Calculated properties

Crystal	Symmetry	Functional	Nearest neighbours (Y–Zn) [Å]	Nearest neighbours (Ca–Ca) [Å]
tetragonal CaY₂Zn	P4/mmm	r²SCAN	3.06	3.62